{"formula": "Sr5In", "sg": "C2/m", "xc": "DFT (r2SCAN)", "elastic constant (C11) [GPa]": 30.7, "elastic constant (C12) [GPa]": 7.4, "elastic constant (C13) [GPa]": 5.5, "elastic constant (C22) [GPa]": 34.0, "elastic constant (C23) [GPa]": 9.5, "elastic constant (C33) [GPa]": 24.3}
{"formula": "FeSi64", "sg": "P-43m", "xc": "DFT (r2SCAN)", "elastic constant (C11) [GPa]": 167, "elastic constant (C12) [GPa]": 62.7, "elastic constant (C44) [GPa]": 79.4}
{"formula": "HfNbCu2Sn4", "sg": "P4mm", "xc": "DFT (r2SCAN)", "elastic constant (C11) [GPa]": 184, "elastic constant (C12) [GPa]": 87.6, "elastic constant (C13) [GPa]": 78.8, "elastic constant (C33) [GPa]": 159, "elastic constant (C44) [GPa]": 45.6, "elastic constant (C66) [GPa]": 82.5}
{"formula": "Ag2GeF8", "sg": "C2/m", "xc": "r2SCAN+rVV10", "elastic constant (C11) [GPa]": 150, "elastic constant (C12) [GPa]": 22.1, "elastic constant (C13) [GPa]": 28.5, "elastic constant (C22) [GPa]": 129, "elastic constant (C23) [GPa]": 49.2, "elastic constant (C33) [GPa]": 91.9}
{"formula": "CaAl4S7", "sg": "Pmn2_1", "xc": "DFT (r2SCAN)", "elastic constant (C44) [GPa]": 12.8, "elastic constant (C55) [GPa]": 15.2, "elastic constant (C66) [GPa]": 17.4}
{"formula": "Ca3Bi2O", "sg": "Cmcm", "xc": "r2SCAN+rVV10", "elastic constant (C44) [GPa]": 20.2, "elastic constant (C55) [GPa]": 18.2, "elastic constant (C66) [GPa]": 25.5}
{"formula": "Ag6GaSb", "sg": "P4/mmm", "xc": "DFT (r2SCAN)", "elastic constant (C11) [GPa]": 116, "elastic constant (C12) [GPa]": 81.3, "elastic constant (C13) [GPa]": 81.0, "elastic constant (C33) [GPa]": 112, "elastic constant (C44) [GPa]": 26.1, "elastic constant (C66) [GPa]": 33.3}
{"formula": "Cs2H2P2O7", "sg": "C2/c", "xc": "DFT (r2SCAN)", "elastic constant (C44) [GPa]": 7.4, "elastic constant (C55) [GPa]": 10.7, "elastic constant (C66) [GPa]": 7.5, "elastic constant (C15) [GPa]": 2.3, "elastic constant (C25) [GPa]": -5.2, "elastic constant (C35) [GPa]": 0.3}